First-principles data

trigonal ordered W0.5Mo0.5N (P-3m1) by r2SCAN (remark: doubtful: the cells may differ in a second way, such as a distortion that only some of them made, so their differences needn't come from the stated change) -> volume of the unit cell (4 atoms) 40.04 Å³
LiLaTi2O6 (C2/m) by r2SCAN -> cell volume (20 atoms) 259.2 Å³, volume per atom 12.96 Å³
trigonal Na4AlNH4 (P3m1) by r2SCAN+rVV10 -> cell volume V 121.0 Å³, number of atoms in the cell 10, volume per atom 12.10 Å³
hexagonal Ba3As2Sb (P-62m) by r2SCAN -> cell volume V (12 atoms) 466.5 Å³
mullite-type BiMn2O5 by r2SCAN+U -> unit-cell volume (Z = 4) 374.1 Å³
tetragonal Na3MoO4Cl (P4/nmm) by r2SCAN -> cell volume 294.8 Å³, number of atoms in the cell 18
orthorhombic SnSiO4 (C222_1) by LAK -> cell volume V 390.3 Å³, number of formula units Z 4
Sm3Fe9Ge9Si (Cm) by PBE -> unit cell volume 680.2 Å³, number of formula units Z 2, volume per atom 15.46 Å³
monoclinic ScIn2Te2S2 (Cm) by r2SCAN+SOC -> unit cell volume 379.8 Å³, number of atoms in the cell 14
La2OSe2 (P21/c) by PET-MAD-S 1.6 (machine-learned potential) -> volume of the conventional unit cell 492.3 Å³, number of atoms in the cell 20
monoclinic Li4NiPdAs4 (C2/m) by PBEsol -> unit cell volume (20 atoms) 341.8 Å³
cubic Cs6OTe2 (Fm-3m) by r2SCAN+D3(BJ)-ATM -> cell volume V 1511 Å³, number of atoms in the cell 36, volume per atom 41.98 Å³